r²SCAN predicts that Nd5Ru19P12 [P-62m] has a bare plasma frequency ωpl of 1.98 eV, an RMS Fermi velocity of 2.30 ×10⁵ m/s, a λ × ρ0 of 30.8 ×10⁻¹⁶ Ω m², a smallest principal plasma frequency of 1.22 eV, an ωp,max of 2.96 eV and a ρ × λ (best axis) of 14.1 ×10⁻¹⁶ Ω m².
r²SCAN predicts that tetragonal Ca2MgSn8 [P4/mmm, #123] has a size of the Mg NMR quadrupolar coupling CQ of 0.866 MHz and a max. NQR freq. (Mg) of 0.260 MHz.
PET-MAD-S 1.6 (machine-learned potential) gives SrAuSb [P-6m2] an E_f of -1.00 eV atom⁻¹.
r²SCAN gives orthorhombic InGaPSb [P2221, #17] (remark: without LO-TO splitting) an ω_max(Γ) of 299 cm⁻¹.
r2SCAN+rVV10 shifted to the HSE06 gap predicts that tetragonal In2TeSe4 [I4/m, #87] has a computed optical absorption onset relative to Eg of 0.16 eV, a threshold energy for direct absorption of 10 per micrometer of 2.41 eV, a 589 nm absorption coefficient due to k-conserving transitions of 0.00 per μm and an ideal PCE at 0.5 μm absorber thickness (direct transitions only) of 16.5 %.
SevenNet-l3i5 (machine-learned potential) predicts that hexagonal Ti2Se [P63/mmc, #194] (-3.6% (0001) biaxial strain, out-of-plane dimension fixed) has a wavenumber of the lowest-lying optical phonon at the Brillouin zone centre (negative if imaginary) of 84.76 cm⁻¹.
HSE06 gives a vacancy on the Mo sublattice in tetragonal BaMo4O8(PO4)2 [I-42m, #121] a charge-state transition level (3-/4-) referenced to the VBM of 3.13 eV and a charge-state transition level (3-/4-) under the CBM of 0.08 eV.
r²SCAN predicts that FeV2S4 [P1] has a net spin moment of 0.00 μB per atom.
r²SCAN gives orthorhombic LaCo2Ni3 [Cmmm, #65] a magnetization of 0.59 T and a spin polarization ratio at the Fermi level of -46 %.
r²SCAN gives the hexagonal Rb2NaP (10-10) surface [P63/mmc, #194] (18.2 Å thick) a workfunction of 2.23 eV.
r2SCAN+rVV10 gives Cmce BaB2Se6(001) on Fd-3m Ge(110) a separation work of 0.884 J/m², a shortest film–substrate distance of 2.40 angstrom and an interface dipole Δ of -0.301 eV.
r²SCAN predicts that hexagonal Y3Mg3Rh2Ir [P-62m, #189] has an imaginary dielectric function ε2 (interband only) at 0.5 eV of 43, an imaginary dielectric function ε2 (interband only) at 0.75 eV of 46, an imaginary dielectric function ε2 (interband only) at 1 eV of 44, an imaginary dielectric function ε2 (interband only) at 1.25 eV of 41, an imaginary dielectric function ε2 (interband only) at 1.5 eV of 27 and an imaginary dielectric function ε2 (interband only) at 2 eV of 20.
r²SCAN gives AlTi4N3 [P63/mmc] a sum of the elastic compliance constants s11 and s12 at 0 K of 2.15 1/TPa, an elastic compliance S13 at 0 K of -0.60 1/TPa and an elastic compliance S33 at 0 K of 2.96 1/TPa.
r2SCAN with HSE06 band edges predicts that a Ti-on-Sr antisite defect in monoclinic SrTiSiO5 [C2/c, #15] (remark: further charges may be stable) has a no. of unpaired electrons for defect charge +2 of 0.00, a no. of unpaired electrons for defect charge +1 of 1 and a no. of unpaired electrons for defect charge 0 of 2.
r2SCAN + spin-orbit coupling gives Bi2MnInO6 [P1] a magnetocrystalline anisotropy K of 0.91 MJ/m³, an E_MAE of 0.77 meV per magnetic atom, a μ₀H_K of 6.7 T, a hardness parameter κ of 3.13, an upper bound on (BH)_max of 23 kJ/m³ and a spin magnetization of 0.34 T.
PBEsol+DMFT predicts that monoclinic TiOF2 [C2/c, #15] (at the lattice parameters of VOF2) has a largest paramagnetic-state d-shell local moment at long times of 0.035 Bohr magnetons and a largest instantaneous d-shell magnetic moment of 1.093 Bohr magnetons.
MACE-MPA-0 (machine-learned potential) gives cubic ScIrRhGa [F-43m, #216] (remark: without LO-TO splitting) an ω_max(Γ) of 250 cm⁻¹.
r²SCAN predicts that cubic Mn2RuSi [F-43m, #216] has a volume-specific absorption cross-section σ_abs/V of a small sphere in H₂O (400–700 nm) of 11 μm²/μm³ and a volume-specific absorption cross-section σ_abs/V of a small sphere in H₂O (700–1350 nm) of 4.5 μm²/μm³.
r²SCAN gives HfZrO4 [Cmmm] a mean αL (1300 K) of 4.7 ppm/°C.
r2SCAN with HSE06 band edges predicts that a Pd-on-Nb antisite defect in orthorhombic Nb2Pd3Se8 [Pbam, #55] has a photoluminescence linewidth at room temperature for recombination of a valence-band hole with the defect in charge state -1 of 0.16 eV.
r²SCAN predicts that monoclinic LiErP4O12 [C2/c, #15] has an Er 5d electron count per atom (filled states) of 1.1, a band center ε_5d − E_VBM of occupied Er states of -3.32 eV, a P 3p electron count per atom (filled states) of 1.1, a band center ε_3p − E_VBM of occupied P states of -5.46 eV, an O 2p electron count per atom (filled states) of 5.0 and a band center ε_2p − E_VBM of occupied O states of -2.60 eV.
PBEsol gives orthorhombic SrYCuS3 [Cmcm, #63] a wavenumber of the lowest-lying optical phonon at the Brillouin zone centre (negative if imaginary) of 59.75 cm⁻¹, a mean high-frequency relative permittivity of 6.947 and a mean long-wavelength refractive index of 2.636.
r²SCAN predicts that orthorhombic La3Au4Zn4 [Immm, #71] has a modulus of rigidity of 17.6 GPa, an elastic modulus of 49.4 GPa, a Poisson's ratio σ of 0.40, a ρ of 9.90 g/cm³, a bulk modulus (K) of 78.7 GPa and a universal anisotropy index A^U of 0.64.
r2SCAN+rVV10 with HSE06 band edges gives Be on B's site in BaB2Se4 [Cc] (site 4a at 0.08 0.48 0.91, in the growth that favours it most) (remark: further charges may be stable) a defect formation energy E^f for a mid-gap Fermi level of 0.16 eV.